First-principles data

With r²SCAN, we obtain for ScNbAl4 (#216) an average partial charge on scandium by Bader partitioning of 1.42 e, an average partial charge on niobium by Bader partitioning of 0.07 e and an average partial charge on aluminum by Bader partitioning of -0.37 e.
With rVV10, we obtain for TiSn2S2Se4 (#12) an enthalpy of formation of -0.6 eV/atom.
Calculations on PdGa2Br6Cl2 (#12) with r2SCAN+rVV10 yield an enthalpy of formation of -0.9 eV/atom.
With r2SCAN+U+rVV10, we obtain for Cs3Cr2Br9 (#194) a mean force-constant self-term for Cs of 26 N/m, a mean force-constant self-term for Cr of 182 N/m and a mean force-constant self-term for Br of 66 N/m.